compound  symmetry  method  result
RbBaCl3  R3c  r2SCAN + SOC  spin-orbit-induced spin splitting in the valence band 0.00 meV; CB spin splitting 0.00 meV
RbTlO2  R-3m  r2SCAN + SOC  spin-orbit-induced spin splitting in the valence band 0.00 meV; k-linear spin-splitting coefficient of the valence band 0.00 eV Å; CB spin splitting 0.00 meV; spin-splitting strength α in the conduction band 0.00 eV Å